With DFT-PBEsol, we obtain for a 2D sheet of KSbSeTe an ionization potential (IP) of 5.11 eV.